Simulation summary

With r2SCAN, we obtain for Hf1 O4 Sr2 in Pbca a cell volume V of 425.9 Å³ and a number of atoms in the cell of 28.
Calculations on Fe1 Si2 in Pnma with r2SCAN yield a cell volume V (12 atoms) of 148.3 Å³.
With TM, we obtain for Ir7 Ru1 in Fm-3m a cell volume V (32 atoms) of 448.0 Å³ and a volume per atom of 14.00 Å³.
With r2SCAN, we obtain for Li2 Te3 Ti2 in P63/mmc a cell volume V of 328.9 Å³, a number of atoms in the cell of 14 and a volume per atom of 23.49 Å³.
Calculations on Ag1 Li5 Ta2 Te8 in P-42m with r2SCAN yield a cell volume V (Z = 1) of 573.9 Å³.
With PBEsol, we obtain for Ca2 La1 N2 in R-3m a cell volume V (hexagonal axes, Z = 3) of 324.3 Å³.
With WC, we obtain for zinc blende CdO a cell volume V (Z = 4) of 129.2 Å³ and a volume per atom of 16.15 Å³.
With r²SCAN+rVV10, we obtain for Au1 K1 P1 Te3 in C2/m a cell volume V (24 atoms) of 784.6 Å³.
With PET-OMat-S (machine-learned potential), we obtain for B7 N2 P5 in I-4m2 a cell volume V of 280.6 Å³ and a number of formula units Z of 2.
With PBEsol, we obtain for Bi1 La1 Rb2 Se4 in P2/m a cell volume V (Z = 1) of 257.4 Å³.
With r²SCAN+rVV10, we obtain for Cr1 Np2 S6 Tl2 in C2/m a cell volume V (22 atoms) of 577.1 Å³.
With vdW-DF-C09, we obtain for Ag5 Sn2 Zr1 in Pmm2 a cell volume V of 152.4 Å³ and a number of atoms in the cell of 8.